First-principles data

Compound & Space group & Functional & Shear modulus G [GPa] & Young's modulus of elasticity [GPa] & Poisson ratio (ν) & Mass density [g/cc] & Inverse volume compressibility [GPa] & Universal anisotropy \\
\hline
InNb4Te4Se4 & R3m, rhombohedral & r2SCAN+rVV10 & 17.1 & 46.7 & 0.36 & 6.35 & 56.8 & 1.6 \\
Rh3Ir & I4/mmm, tetragonal & DFT-r2SCAN & 183 & 458 & 0.25 & 15 & 308 & 0.27 \\
YNiIn5 & P4/mmm, tetragonal & DFT-r2SCAN & 27.7 & 73.5 & 0.33 & 7.68 & 71.3 & 0.96 \\
Cu2TiGa & Fm-3m & DFT-r2SCAN & 52.5 & 141 & 0.34 & 7.67 & 151 & 4.3 \\
BaNiSn2 & Cmcm & DFT-r2SCAN & 32.3 & 81.8 & 0.27 & 6.86 & 57.7 & 0.27 \\
Y2GaAl3 & Pmm2, orthorhombic & DFT-r2SCAN & 60.3 & 144 & 0.19 & 4.37 & 72.9 & 1.3 \\
YbMo6S8 & R-3, rhombohedral & DFT-r2SCAN & 32.0 & 84.2 & 0.32 & 6.06 & 72.4 & 1.8 \\
AgZn3 & P-6m2, hexagonal & DFT-r2SCAN & 37.8 & 100 & 0.33 & 8.42 & 97.9 & 0.34 \\